tetragonal CaPbTi2O6 (No. 123) was studied in PBE, where its conventional cell volume equals 120.9 Å³, its number of atoms in the cell equals 10 and its volume per atom equals 12.09 Å³.